Calculated properties

MACE-MPA-0 (machine-learned potential) gives CdGa2SnAs4 [I-42m] a V/N of 27 Å³/atom.
r2SCAN predicts that RaIr2O6 [P-31m] has a hole effective mass m_h* in the (001) plane of 8.3 m_0 and a hole effective mass along the c axis of 2.7 m_0.
r²SCAN+rVV10 gives Be4TeSe3 [R3m] a ρ of 4.53 g/cm³, a formation energy with respect to competing phases of 36 meV per atom and a cohesive energy per atom of 4.06 eV atom⁻¹.
r2SCAN gives Ca3Ga4Al7 [C2/m] a spectral width of the hyperbolic regime of 0.00 eV and a mean imaginary part of the interband dielectric function from 800 to 2500 nm of 55.
r2SCAN gives Hf5Ge3P [P63/mcm] a ρλ figure of merit along the worst transport axis of 30.6 ×10⁻¹⁶ Ω m².
r²SCAN+rVV10 predicts that C12H16N2OS [P-1] has an energy above the convex hull of 125 meV per atom, a cohesive energy per atom of 4.71 eV atom⁻¹ and a ρ of 1.35 g/cm³.
GFN1-xTB (tight binding) predicts that Ge3Si7 [Imm2] has a lowest zone-centre optic mode frequency (negative when imaginary) of 68.65 cm⁻¹.
r²SCAN+U predicts that KNaNpO3 [P21/m] has a net spin moment of 0.5 Bohr magnetons per atom.
r2SCAN predicts that the (111) surface of CoIn3 [P42/mnm] (ending in half a plane of In over In) has a shift of the outer In atoms toward the vacuum, relative to the slab midplane of 0.03 Å.
r²SCAN+U gives Ba4TiNb3O12 [Im-3m] a 11 component of the elastic stiffness tensor in Voigt notation of 334 GPa, a 12 component of the elastic stiffness tensor in Voigt notation of 106 GPa and a 44 component of the elastic stiffness tensor in Voigt notation of 97.5 GPa.
r²SCAN+U predicts that MgCoSnO4 [Imma] (for T = 300 K) has a third- to second-order force ratio F_3/F_2 in percent at classical thermal displacements of 16, a percent 4-phonon contribution to τ⁻¹ of heat-carrying phonons of 4 and a Wigner coherence term as a percentage of total κ_L of 2.
r2SCAN gives a (310) slab of Ca4Ga6O12(O2) [Cmc2_1] a γ_surf of 1.2 J m-2.
r2SCAN gives the Ca(Ga)–C(O) complex in monoclinic Ga2O3 (remark: the host may rearrange around C_O–Ca_Ga(+3); C_O–Ca_Ga(+3) may not be converged; the host may rearrange around C_O–Ca_Ga(+1)) a trap level E_t − E_v (+3/+1) of 1.46 eV.
r²SCAN+rVV10 with HSE06 band edges gives N(S) in Cd5SeS4 [R3m] (Wyckoff site 3a, x = 0, y = 0, z = 0.25) (remark: further charges may be stable) a number of singly occupied orbitals in the 0 charge state of 1 and a number of singly occupied orbitals in the -1 charge state of 0.00.
r²SCAN+U gives LiFe(SO4)2 [P2_1] a V/N of 11 Å³/atom.
EAM (force field) gives WCu4Al3 [P4/mmm] (remark: without LO-TO splitting) a highest phonon wavenumber at q = 0 (without LO–TO splitting) of 276 cm⁻¹.
HSE06 predicts that Pb2Fe(CN)6 [P-3] has a calculated E_g (1L) of 4.72 eV.
rVV10 predicts that a 2D sheet of Sb2SSe2 [R3m] (1 layer thick) has an energy of cleavage of 0.4 J m-2.
r2SCAN gives Zr2NbRu3 [Cmmm] an average Zr Bader charge of 1.54 e, an average Nb Bader charge of 1.11 e and an average Ru Bader charge of -1.40 e.
r²SCAN+rVV10 shifted to the HSE06 gap gives PbInNpCl6 [P-31c] a direct optical absorption onset E_onset at 1 μm⁻¹ of 4.29 eV, a calculated absorption onset relative to the band gap of 0.84 eV, a direct optical absorption onset E_onset at 10 μm⁻¹ of 4.76 eV, an α at 589 nm (direct transitions only) of 0.00 per μm and an ideal solar cell efficiency for a 0.5 μm thick absorber with direct absorption only of 0.3 %.
r2SCAN gives CoFeB glass (atomic ratio Co:Fe:B = 66:22:12) (remark: a learned potential made the glass) a mass density of 8.28 g/cm³.
r2SCAN gives Cu2NiSi [P4/mmm] a free-carrier plasma frequency of 7.09 eV, an rms band velocity at the Fermi level of 7.11 ×10⁵ m/s, a λ × ρ_0 of 7.12 ×10⁻¹⁶ Ω m², a plasma frequency along the direction where it is lowest of 6.37 eV, a maximum plasma frequency of 7.43 eV and a ρ × λ (best axis) of 6.85 ×10⁻¹⁶ Ω m².
r2SCAN predicts that the (10-13) surface of Ta5CN4 [P-6m2] has a γ_surf of 3.0 J m-2.
r2SCAN gives ZrTaGa [P4/nmm] a real part of the dielectric function at 633 nm of -0.80 and an imaginary relative permittivity (2nk) at 633 nm of 16.